Q: What does r2SCAN+U give for Ba3CrPu2O9 in P3m1?
A: The energy above hull is 25 meV/atom and the density is 7.99 g/cm³.

Q: What does r²SCAN give for rhombohedral calcium bismuth zirconium oxide (CaBi2ZrO6) in R3?
A: The energy above hull is 46 meV/atom, the cohesive energy is 5.33 eV/atom, the density is 7.09 g/cm³ and the formation energy with spin-orbit coupling is -2.301 eV/atom.

Q: What does r2SCAN+rVV10 give for monoclinic Cs-Al-Bi compound Cs3Al2Bi3 in P2_1/m?
A: The energy above hull is 0.0 meV/atom, the cohesive energy is 2.63 eV/atom, the density is 5.71 g/cm³ and the formation energy with spin-orbit coupling is -0.422 eV/atom.

Task: estimate the r2SCAN+rVV10 result for triclinic C6H15ClN4O2 in P1.
Answer: energy above hull 85 meV/atom, cohesive energy 4.27 eV/atom and density 1.50 g/cm³